DFT results

## HfTi2V (space group P4/mmm)
r2SCAN results
unit cell volume: 72.04 Å³
number of atoms in the cell: 4
volume per atom: 18.01 Å³

## monoclinic Ag2Te
PET-OMAD-S (machine-learned potential) results
volume of the conventional unit cell: 262.7 Å³
number of formula units Z: 4
volume per atom: 21.89 Å³

## YRh2Bi2 (space group Pmmn)
PBEsol results
unit-cell volume: 219.2 Å³
number of formula units Z: 2

## LaThN2 (space group R-3m)
r2SCAN results
volume of the conventional unit cell (hexagonal axes): 215.0 Å³
number of formula units Z: 3
volume per atom: 17.92 Å³

## Ge2Sn (space group P3m1)
revPBE results
unit cell volume: 171.4 Å³
number of atoms in the cell: 6

## Sr2Ir2Zn3Ga (space group Cm)
r2SCAN results
unit-cell volume: 340.3 Å³
number of atoms in the cell: 16

## CaMgTe2 (space group R-3m)
r2SCAN+rVV10 results
unit-cell volume (hexagonal axes, 12 atoms): 346.8 Å³

## L12 TiPd3 (space group Pm-3m)
PBEsol results
unit cell volume: 57.98 Å³
number of atoms in the cell: 4
volume per atom: 14.49 Å³

## YbSi2 (space group P6/mmm)
r2SCAN results
unit cell volume: 54.81 Å³
number of atoms in the cell: 3

## RbTbSe2 (space group R-3m)
r2SCAN+D3 results
unit cell volume (hexagonal axes, 12 atoms): 363.1 Å³

## Cs2Te3 (space group Cmc21)
MACE-MPA-0 (machine-learned potential) results
remark: doubtful: it relaxed to a cell whose proportions differ from the given one's by over 8%
unit cell volume: 990.9 Å³
number of formula units Z: 4

## BaBiSb (space group C2/c)
SOGGA results
cell volume (12 atoms): 394.0 Å³

## Mg2SnZnSe4 (space group C2/m)
r2SCAN results
unit cell volume (Z = 2): 349.6 Å³

## Zr2Ir6B (space group Fm-3m)
r2SCAN results
unit cell volume (36 atoms): 526.0 Å³
volume per atom: 14.61 Å³

## MgCdHgZnS4 (space group Pm)
r2SCAN results
unit-cell volume: 186.2 Å³
number of atoms in the cell: 8
volume per atom: 23.27 Å³

## CrFeB8 (space group P2/m)
r2SCAN results
volume of the unit cell (10 atoms): 72.40 Å³